First-principles data

| Formula | Symmetry | Method | Remark | Result |
|---|---|---|---|---|
| rock-salt ScN | Fm$\bar{3}$m | optB88-vdW | - | unit-cell volume 91.34 Å³; number of atoms in the cell 8 |
| MnAu2 | I4/mmm | PET-OMat-S (machine-learned potential) | - | unit-cell volume (Z = 2) 101.3 Å³ |
| ScTaO$_4$ | I$\bar{4}$m2 | MACE-MPA-0 (machine-learned potential) | - | unit-cell volume 162.2 Å³; number of atoms in the cell 12 |
| GeV$_2$O$_6$ | P$\bar{1}$ | r2SCAN+U | - | unit-cell volume 93.06 Å³; number of atoms in the cell 9 |
| RuZn2Al6 | P-62m | r2SCAN+SOC | - | unit-cell volume (9 atoms) 136.3 Å³ |
| ThP2 | P4/nmm | r2SCAN meta-GGA | - | unit-cell volume (6 atoms) 132.5 Å³ |
| Fe2Ni | Immm | MEAM (force field) | doubtful: it relaxed to a cell whose proportions differ from the given one's by over 8% | unit-cell volume (6 atoms) 69.88 Å³ |
| Y$_8$C$_3$OSe$_3$ | R$\bar{3}$m | r2SCAN meta-GGA | - | unit-cell volume (hexagonal axes) 926.1 Å³; number of atoms in the cell 45 |
| LiAg$_2$Ge | Fm$\bar{3}$m | GGA-PBEsol | - | unit-cell volume 250.2 Å³; number of atoms in the cell 16 |
| K$_{10}$EuSn$_{12}$ | I$\bar{4}$3m | PBE+U | - | unit-cell volume (46 atoms) 1809 Å³; volume per atom 39.33 Å³ |
| Li$_2$SiSe$_3$ | Imm2 | LAK | - | unit-cell volume 277.9 Å³; number of formula units Z 2 |
| CuAs2 | P21/c | HSE06 hybrid DFT | - | unit-cell volume (12 atoms) 235.8 Å³; volume per atom 19.65 Å³ |
| HgCdSTe | R3m | HSE06 hybrid DFT | - | unit-cell volume (hexagonal axes, 12 atoms) 365.0 Å³; volume per atom 30.42 Å³ |
| MgAu | R$\bar{3}$m | GGA-PBEsol | - | unit-cell volume (hexagonal axes, 6 atoms) 111.0 Å³ |
| Li3Mn(CN2)N | P4/nmm | r2SCAN meta-GGA | - | unit-cell volume 174.1 Å³; number of formula units Z 2 |
| LaCoGe3 | I4mm | PET-OMAD-S (machine-learned potential) | - | unit-cell volume (Z = 2) 180.0 Å³ |
| Ca3Ag4Si3 | Amm2 | r2SCAN meta-GGA | - | unit-cell volume (Z = 4) 814.8 Å³; volume per atom 20.37 Å³ |
| BaPd$_4$As$_2$ | Cmmm | r2SCAN meta-GGA | - | unit-cell volume (Z = 2) 284.1 Å³ |
| NbC | P-6m2 | MACE-MPA-0 (machine-learned potential) | - | unit-cell volume (2 atoms) 23.52 Å³ |
| LiNi$_2$Cu$_9$ | P$\bar{3}$m1 | GGA-PBEsol | - | unit-cell volume 133.5 Å³; number of atoms in the cell 12 |
| SrCa$_2$O$_3$ | P$\bar{3}$m1 | PET-OMat-S (machine-learned potential) | - | unit-cell volume 91.70 Å³; number of atoms in the cell 6 |
| BaPdS2 | Cmcm | AM05 | - | unit-cell volume 404.3 Å³; number of atoms in the cell 16; volume per atom 25.27 Å³ |
| Li$_4$ZrS$_4$ | I$\bar{4}$2m | HSE06 hybrid DFT | - | unit-cell volume (18 atoms) 396.4 Å³ |
| ω-Ti | - | GFN1-xTB (tight binding) | - | unit-cell volume (3 atoms) 54.55 Å³; volume per atom 18.18 Å³ |